Q: What does r2SCAN give for the Ca-Ni-Sn compound Ca3NiSn4 in Pmmn, No. 59?
A: The real permittivity ε′ at 633 nm is 1.2 and the optical dielectric constant (imaginary part, 633 nm) is 15.

Task: estimate the r2SCAN result for ordered Hf0.5Ti0.5Zn3 in P-6m2, No. 187.
Answer: ratio of absorption cross-section to particle volume for a small sphere suspended in water at wavelengths of 400 to 700 nm 14 μm²/μm³ and ratio of absorption cross-section to particle volume for a small sphere suspended in water at wavelengths of 700 to 1350 nm 5.1 μm²/μm³

Q: What does rev-vdW-DF2 give for In3GaP2Sb2 in R3m, No. 160 (+1.2% biaxial strain in the (0001) plane)?
A: The V/N is 30 Å3/atom.

Task: estimate the HSE06 result for a H interstitial (H(i)) in rock-salt SrO.
Answer: (−1/+1) charge transition level above the VBM 3.47 eV and (−1/+1) charge transition level below the CBM 1.33 eV

Task: estimate the r2SCAN result for CaAg2ZrF8 in I-4.
Answer: frequency of the highest polar LO mode 511 cm^-1

Q: What does r2SCAN give for HfMn6Si6 in P6/mmm?
A: The B0 is 177 GPa.

Task: estimate the PBEsol result for barium lithium silver arsenide (Ba4Li3AgAs4) in Imm2, No. 44.
Answer: ΔHf -1.0 eV per atom

Task: estimate the WC result for the (10-10) surface of Y3RuGa3Ge2 in P-62m (11.9 Å film).
Answer: DOS within ~0.2 eV of EF 0.482 states/eV per atom

Q: What does r2SCAN give for 4H-AlN in P6_3mc, No. 186?
A: The position of the strongest Raman peak is 660 cm^-1, the area percentage of the strongest Raman peak is 29 and the average high-frequency dielectric constant ε∞ is 4.24.
Experimentally, AlN (zinc blende, F-43m) has an electronic permittivity of 4.2.

Q: What does PBEsol give for beryllium zinc sulfide (BeZnS2) in P-4m2, No. 115 (+3% biaxial strain in the (001) plane, other dimensions held)?
A: The lowest Γ-point phonon frequency excluding acoustic modes (imaginary reported as negative) is 147.2 cm^-1.

Task: estimate the r2SCAN+U result for strontium manganese iridium oxide (Sr3Mn2IrO9) in P-3m1, No. 164.
Answer: density of states at the Fermi level with spin-orbit coupling 0.30 per eV per atom

Q: What does r2SCAN give for strontium tin silicide (SrSnSi) in C2/m, No. 12?
A: The n(Sn 5s) per atom summed over filled states is 1.5, the barycentre of the filled part of the Sn 5s band referenced to the Fermi energy is -7.84 eV, the n(Sn 5p) per atom summed over filled states is 3.1, the barycentre of the filled part of the Sn 5p band referenced to the Fermi energy is -2.99 eV, the n(Si 3p) per atom summed over filled states is 3.2 and the barycentre of the filled part of the Si 3p band referenced to the Fermi energy is -3.30 eV.

Q: What does r2SCAN+rVV10 give for cesium yttrium plutonium telluride (Cs3Y2PuTe6) in C2/m, No. 12?
A: The mean Bader charge on cesium atoms is 0.76 e, the mean Bader charge on yttrium atoms is 1.89 e, the mean Bader charge on plutonium atoms is 1.63 e and the mean Bader charge on tellurium atoms is -1.28 e.

Q: What does r2SCAN shifted to the HSE06 gap give for lead zirconium titanium oxide (Pb3Zr2TiO9) in Cm, No. 8?
A: The 589 nm refractive index for polarization 39° off the c-axis is 2.38, the refractive index along the b axis at 589 nm is 2.42 and the refractive index at 589 nm for light polarized at 40° to a is 2.43.

Q: What does r2SCAN give for lanthanum rhodium silver germanide (La2Rh3AgGe4) in P-4m2, No. 115?
A: The optical reflectivity R at 450 nm is 42 %, the optical reflectivity R at 550 nm is 44 %, the optical reflectivity R at 633 nm is 52 % and the optical reflectivity R at 650 nm is 53 %.

Task: estimate the r2SCAN+rVV10 result for a LaCrO3(110) [Pnma]/WSe2(0001) [P6_3/mmc] junction.
Answer: shortest interfacial contact distance 3.17 Å and interface dipole potential -0.215 eV

Q: What does CAM-B3LYP give for AgSc4AlSe8 in P-42m?
A: The calculated minimum vertical band gap is 5.355 eV.

Task: estimate the PBEsol result for Ga5P2AsSb2 in Imm2, No. 44.
Answer: V/N 24 Å3/atom

Task: estimate the r2SCAN result for the Mg-In-Sn compound MgInSn in I4mm, No. 107.
Answer: ε″ (interband, 3 eV) 5.8 and ε″ (interband, 5 eV) 1.4

Task: estimate the r2SCAN+rVV10 result for amorphous Ge25Si8Se53Te14 (remark: a learned potential made the glass).
Answer: mean Born charge of Ge 2.30 e, mean Born charge of Se -1.35 e, mean Born charge of Si 2.39 e and mean Born charge of Te -0.40 e

Task: estimate the AMSET (on r2SCAN's bands) result for ordered Ga0.5Al0.5N in Pmn2_1, No. 31 (wavelength: 248, thickness: 2000, diameter: 50, bias: 3, gap: HSE06, bands: semilocal).
Answer: photodiode electron mobility μn 1116.2 cm²/(V s)

Q: What does GW (G₀W₀@r2SCAN) give for ScVAs2O8 in C2/m?
A: The calculated band gap Eg is 2.8 eV.

Q: What does PBEsol + SOC give for silver bismuth selenide (Ag3BiSe4) in I-42m, No. 121?
A: The ΔSC is 0.13 meV, the London magnetic penetration depth is 110 nm, the coherence length ξ is 350 nm, the phonon-enhanced Sommerfeld coefficient is 15 mJ/(K² mol of formula units), the D(EF) including both spins is 0.50 per eV per atom and the Drude plasma frequency is 2.4 eV.

Q: What does HSE06 give for the Hf-Ta-Pt compound Hf2Ta3Pt in R-3m, No. 166?
A: The calculated band gap Eg is 0.0 eV.